Simulation summary

## ZnCo3S4 in I-42m, no. 121, temperature: 300
Boltzmann equation in r2SCAN results
mean width of the phonons, as a share of their frequency, at 300 K by the Boltzmann equation in r2SCAN: 1.16 %
share of the lattice thermal conductivity that is tunnelling between modes at 300 K by the Boltzmann equation in r2SCAN: 0.42 %

## K4H2ClBr in P2/m, no. 10, under an applied pressure of 4 GPa
DFT-r2SCAN results
lowest optical phonon at the zone centre (negative if imaginary): 51.04 cm⁻¹
mean electronic relative permittivity: 2.616
long-wavelength refractive index (mean over directions): 1.617

## CaPt2GeSi in P4/nmm
DFT-r2SCAN results
electrons per atom (filled shells, Si 3p): 3.0
band centre from the Fermi level (filled shells, Si 3p): -4.09 eV

## AgIr(SO4)2 in C2/m, no. 12
r2SCAN with spin–orbit coupling results
r2SCAN gap with the coupling: 2.17 eV

## FeNiCu2 in P4mm, no. 99, (110) slab, 3.5 Å slab
DFT-PBEsol results
calculated band gap: 0.00 eV

## LiSc(SeO4)2 in I-4
DFT-r2SCAN results
net moment: 0.00 μB/atom

## Y2AgZn4Al3 in P-4m2, no. 115
DFT-r2SCAN results
states at the Fermi level: 0.34 per eV per atom

## Zr3Cu3Al2 in P-62m, no. 189
DFT-r2SCAN results
absorption of a small sphere in water (400 to 700 nm): 15 μm²/μm³
absorption of a small sphere in water (700 to 1350 nm): 5.8 μm²/μm³